First-principles data

At the DFT (r2SCAN) level, wurtzite gallium(III) arsenide in #186 shows a net magnetization of 0.0 μB per atom. At the r²SCAN+U level, LiMnF4·H2O in #62 shows a calculated band-gap energy of 1.9 eV. According to r²SCAN+rVV10 with HSE06 band edges, the Cs2S(001)/ilmenite-type CaSnO3(10-14) heterojunction has a valence band offset ΔEv (positive if lower in CaSnO3) of 2.06 eV and a conduction band offset ΔEc (positive if lower in CaSnO3) of 0.471 eV. At the DFT (r2SCAN) level, CdZn(SCN)4 in I-4 shows a VB1–VB2 splitting of 0.01 eV. According to r²SCAN + spin-orbit coupling, TiFeGa5 in #123 has an iron orbital moment m_orb for S ∥ a of 0.051 μ_B. According to PET-OMAD-S (machine-learned potential), MgGa2 in #227 has a lowest zone-centre optic mode frequency (negative when imaginary) of 48.27 cm^-1. At the MACE-MPA-0 (machine-learned potential) level, Sn4MgSe2Te3 in #160 (in the Pb4MgSe2Te3 lattice) shows a lowest zone-centre optic mode frequency (negative when imaginary) of 13.31 cm^-1. At the DFT (PBEsol) level, VPd5Se in P4/mmm shows a V/N of 16 A^3/atom. According to r²SCAN+U, ZnNi4O5 in #12 has an average electron effective mass of 0.31 m0. According to DFT (r2SCAN), RaHgF5 in #71 has a magnitude of ms(Hg) with SOC of 0.31 μ_B and a magnitude of ms(F) with SOC of 0.12 μ_B. At the DFT (r2SCAN) level, LaAu11Ga in #12 shows a plasma energy of 4.40 eV, a √⟨v_F²⟩ of 6.95 ×10⁵ m/s, a product of resistivity and mean free path of 18.9 ×10⁻¹⁶ Ω m², a smallest intraband plasma frequency of 3.79 eV, a maximum plasma energy ħω_p of 4.88 eV and a resistivity–mean free path product along the best axis of 16.1 ×10⁻¹⁶ Ω m². At the r²SCAN+rVV10 level, C16H14CdN6S4 in #2 shows a hole eff. mass (8° from a) of 5.5 m0, a mh* (19° from c*) of 14 m0 and an effective mass of holes at an angle of 19° to [01−1] of 32 m0. According to DFT (r2SCAN), Ca2Ir2In3Ge in #8 has a calcium 3d density of states at the Fermi energy per eV per calcium atom of 0.28, an iridium 5d density of states at the Fermi energy per eV per iridium atom of 0.49, an indium 5s density of states at the Fermi energy per eV per indium atom of 0.054, an indium 5p density of states at the Fermi energy per eV per indium atom of 0.42, a germanium 4s density of states at the Fermi energy per eV per germanium atom of 0.043 and a germanium 4p density of states at the Fermi energy per eV per germanium atom of 0.37. At the r²SCAN+rVV10 shifted to the HSE06 gap level, KBiSn2F8 in #10 shows a photon energy hν at the 1 per micron onset of direct absorption of 4.15 eV, a calculated absorption threshold measured from the band-gap energy of 0.10 eV, a photon energy hν at the 10 per micron onset of direct absorption of 4.48 eV, a direct-transition absorption coefficient α(589 nm) of 0.00 per μm and an ideal PCE at 0.5 μm absorber thickness (direct transitions only) of 0.0 %. According to DFT (r2SCAN), Li2CuBr2Cl in #36 has a Vzz at the Cl nucleus of 4.87 ×10²¹ V/m², a Cl quadrupolar asymmetry parameter ηQ of 0.76, a Cl quadrupolar coupling magnitude of 9.63 MHz and a highest zero-field quadrupole resonance frequency of the Cl nuclei of 5.25 MHz. At the PBEsol+DMFT level, MnFe3PtNi in Pmm2 shows a maximum long-time d-shell magnetic moment in the paramagnetic phase of 2.054 μ_B and a largest instantaneous d-shell moment m_inst of 2.614 μ_B. At the DFT (r2SCAN) level, CaIn2Ge in #123 shows a mean Ca Bader volume of 13.9 Å3, a mean In Bader volume of 26.5 Å3 and a mean Ge Bader volume of 28.5 Å3. According to DFT (r2SCAN), Ti2AlC MAX phase has a relative change in cell parameter a (%) for a relative volume change of 1% of 0.32 and a percent change in lattice parameter c per 1% change in volume of 0.36. At the RPA+ on HSE06's orbitals level, V migration by the interstitial mechanism in AlAs (zinc-blende, charge +2, unpaired electrons: 3) shows a migration energy for three-dimensional diffusion of 1.80 eV. At the r²SCAN+D3(BJ) level, Ru4SeCl9Br2 in P1 (middle pair) (remark: doubtful: the reference from which the result counts may be unsound) shows a pair interaction energy E_int (negative values indicate attraction) of -0.064 eV. According to DFT (r2SCAN), NiAu8Zn2 in #12 has a DOS at the Fermi level of 0.37 per eV per atom. At the evGW0@r²SCAN level, Ag2PbCdCl6 in #146 shows a calculated minimum direct band gap of 4.957 eV. According to DFT (r2SCAN), CaZr(BO3)2 in R-3 (at 300 K) has a phonon frequency at which cumulative κ_lat reaches 50% of the total of 82 cm^-1 and a phonon frequency at which cumulative κ_lat reaches 90% of the total of 207 cm^-1. At the PBEsol+SOC level, Ni3In in #194 shows a net magnetization of 0.1 μB per atom.